DFT results

SrZnOSe (P6₃mc) / r²SCAN (remark: signs depend on the cell's orientation) / piezoelectric stress coefficient (e15) 0.40 C/m² / piezoelectric stress coefficient (e31) 0.38 C/m² / piezoelectric stress coefficient (e33) -0.21 C/m²
MgSnAsP (Cc) / r2SCAN+rVV10 and r2SCAN (remark: signs depend on the cell's orientation) / piezoelectric stress coefficient (e31) -0.10 C/m² / piezoelectric stress coefficient (e32) 0.10 C/m² / piezoelectric stress coefficient (e33) 0.00 C/m² / piezoelectric stress coefficient (e35) 0.02 C/m²
InSe₃ (P1) / r2SCAN+rVV10 and r2SCAN (remark: signs depend on the cell's orientation) / piezoelectric stress coefficient (e31) -0.07 C/m² / piezoelectric stress coefficient (e32) -0.15 C/m² / piezoelectric stress coefficient (e33) -0.19 C/m² / piezoelectric stress coefficient (e34) 0.03 C/m² / piezoelectric stress coefficient (e35) -0.16 C/m² / piezoelectric stress coefficient (e36) -0.07 C/m²
Cs2Se3 (Cmc21) / r2SCAN+rVV10 and r2SCAN (remark: signs depend on the cell's orientation) / piezoelectric stress coefficient (e15) 0.05 C/m² / piezoelectric stress coefficient (e24) -0.03 C/m² / piezoelectric stress coefficient (e31) 0.20 C/m² / piezoelectric stress coefficient (e32) 0.02 C/m² / piezoelectric stress coefficient (e33) 0.06 C/m²
CuZnGaSe3 (Cm) / r²SCAN (remark: signs depend on the cell's orientation) / piezoelectric stress coefficient (e31) 0.02 C/m² / piezoelectric stress coefficient (e32) 0.04 C/m² / piezoelectric stress coefficient (e33) 0.02 C/m² / piezoelectric stress coefficient (e35) 0.00 C/m²